Calculated properties

Q: What does PBEsol give for PdCu in #166?
A: The cell volume (hexagonal axes, Z = 3) is 78.70 Å³.

Q: What does PBEsol give for B2 IrAl in #221?
A: The cell volume (Z = 1) is 26.75 Å³.

Q: What does PBEsol give for stannite Cu2HgSnS4?
A: The cell volume (Z = 2) is 334.2 Å³.

Task: estimate the r2SCAN result for LiYZnBi2 in #156.
Answer: cell volume (5 atoms) 132.8 Å³

Q: What does SevenNet-l3i5 (machine-learned potential) give for LiAgF4 in P21/c?
A: The cell volume (Z = 4) is 342.3 Å³.

Task: estimate the CAM-B3LYP result for YBiO3 in R3c.
Answer: cell volume (hexagonal axes, 30 atoms) 502.6 Å³ and volume per atom 16.75 Å³

Q: What does mBEEF give for Zr3TiB2 in #8?
A: The cell volume (12 atoms) is 189.1 Å³ and the volume per atom is 15.76 Å³.

Q: What does PBEsol give for BaMn3As3 in #176?
A: The cell volume (14 atoms) is 264.6 Å³.

Q: What does EAM (force field) give for MgPd2Cu in #225?
A: The cell volume is 253.9 Å³ and the number of atoms in the cell is 16.

Q: What does r2SCAN+rVV10 give for C6H12N2O8 in P21/c?
A: The cell volume (Z = 2) is 501.8 Å³.

Task: estimate the PET-OMAD-S (machine-learned potential) result for ZrS2 in #225.
Answer: cell volume 235.3 Å³ and number of atoms in the cell 12

Task: estimate the r2SCAN result for Pb in Fm-3m.
Answer: cell volume (4 atoms) 124.7 Å³

Task: estimate the PBEsol result for LiMg14Hf in #38.
Answer: cell volume (32 atoms) 705.9 Å³

Task: estimate the HSE06 result for AgCuZnSiSe4 in #82.
Answer: cell volume (16 atoms) 367.0 Å³ and volume per atom 22.94 Å³

Task: estimate the PET-OMAD-S (machine-learned potential) result for MgCl2 in #58.
Answer: cell volume 128.3 Å³, number of atoms in the cell 6 and volume per atom 21.38 Å³

Task: estimate the PBEsol result for Sn2PbSi5 in #8.
Answer: cell volume (16 atoms) 407.3 Å³

Task: estimate the r2SCAN result for NbGa2 in Fddd.
Answer: cell volume 396.2 Å³, number of atoms in the cell 24 and volume per atom 16.51 Å³

Task: estimate the r2SCAN result for MgZnSi in #216.
Answer: cell volume (Z = 4) 222.6 Å³

Q: What does OFR2 give for TaMo5 in #65?
A: The cell volume (12 atoms) is 189.4 Å³.

Q: What does PET-OMat-S (machine-learned potential) give for NbSiC2 in #186?
A: The cell volume is 100.0 Å³, the number of atoms in the cell is 8 and the volume per atom is 12.50 Å³.

Q: What does PET-OMAD-S (machine-learned potential) give for Ti3PtGe4 in #6?
A: The cell volume (Z = 1) is 126.4 Å³.

Task: estimate the r2SCAN result for Nb3NiSi2 in #140.
Answer: cell volume (96 atoms) 1443 Å³ and volume per atom 15.03 Å³

Q: What does PET-OMat-S (machine-learned potential) give for Ni2GeSi in #11?
A: The cell volume (8 atoms) is 103.2 Å³.

Q: What does rigid-ion Morse (force field) give for SnGeO4 in #18?
A: The cell volume is 126.6 Å³, the number of atoms in the cell is 12 and the volume per atom is 10.55 Å³.

Task: estimate the r2SCAN result for Ra2PtH4 in I4/mmm.
Answer: cell volume 266.7 Å³, number of atoms in the cell 14 and volume per atom 19.05 Å³

Task: estimate the PBEsol result for ZrSe in #63.
Answer: cell volume (Z = 4) 154.1 Å³

Task: estimate the PBEsol result for SrMgHfPt2 in #22.
Answer: cell volume 439.9 Å³ and number of atoms in the cell 20

Task: estimate the HSE06 result for As3AlN4 in #160.
Answer: cell volume (hexagonal axes, 24 atoms) 410.2 Å³

Q: What does r2SCAN give for Eu3GaO in #140?
A: The cell volume is 484.6 Å³ and the number of formula units Z is 4.

Q: What does r2SCAN give for TiFe4As2 in P42/mnm?
A: The cell volume is 190.0 Å³ and the number of formula units Z is 2.

Q: What does r2SCAN give for Sn2Si4GeC in #35?
A: The cell volume is 330.8 Å³ and the number of atoms in the cell is 16.

Task: estimate the r2SCAN result for Li2RhSi2 in I41/amd.
Answer: cell volume 281.6 Å³ and number of atoms in the cell 20